Computed values

Ca3(BO3)2 (space group R-3c), electrons; HSE06+SOC; Seebeck coefficient at 300 K (doping 1e+18 per cm³) -410 μV/K; Seebeck coefficient at 300 K (doping 1e+19 per cm³) -219 μV/K; Seebeck coefficient at 300 K (doping 1e+20 per cm³) -72 μV/K
γ-O$_7$Si$_2$Y$_2$; r²SCAN; net magnetic moment 0.00 μB per atom
Mn3Si (space group Fm-3m); r²SCAN; shear modulus 80.9 GPa; Young's modulus 213 GPa; Poisson ratio 0.32; density 7.12 g/cm³; hydrostatic bulk modulus 194 GPa; universal anisotropy index 2.8 [lab value: density 6.6 g/cm³ (cubic, theoretical density)]
C14H21NO (space group P21); r²SCAN+SOC; r2SCAN gap with the coupling 2.62 eV
CaAs2S3O (space group Cm); PBEsol; volume 22.2 Å³ per atom
As (space group Pm-3m, no. 221); r²SCAN; unscreened plasma energy of free electrons 12.45 eV; lowest plasmon 6.33 eV; plasmonic quality −ε1/ε2 at 633 nm 3.6; sunlight absorbed by an opaque piece 7 %; daylight through a 10 nm film 10 %; mean interband ε2 from 800 to 2500 nm 42
C$_2$O$_4$Zn (space group P2$_1$/c, no. 14); r²SCAN; bulk modulus 55 GPa
AgPd$_2$W (space group P4/mmm, no. 123); HSE06 (remark: without LO-TO splitting); highest zone-center phonon frequency 215 cm⁻¹
Na$_3$PuS$_8$Sc$_3$ (space group R-3m, no. 166); r²SCAN shifted to the HSE06 gap; theoretical onset above band gap 0.25 eV; onset of direct absorption at 10 per μm 3.35 eV; direct absorption at 589 nm 0.00 per μm; efficiency of an ideal solar cell 0.5 μm thick by direct absorption 15.8 %
CaO$_4$Zn$_3$ (space group Amm2, no. 38); HSE06; electronic permittivity 3.73; refractive index 1.93; birefringence 0.051; reflectance below the gap 0.101; electronic polarisability 11.4 Å³ per formula unit
HIRb (space group C2/m, no. 12); r²SCAN+rVV10; hole mass (at 6° from the normal to the ab plane) 1.0 m_e; hole mass (along b) 4.8 m_e; hole mass (at 6° from a) 5.9 m_e
S$_8$Sb$_3$Ti (space group R-3m, no. 166); r²SCAN+rVV10; mean Bader basin volume (Ti) 9.1 Å³; mean Bader basin volume (Sb) 16.7 Å³; mean Bader basin volume (S) 26.9 Å³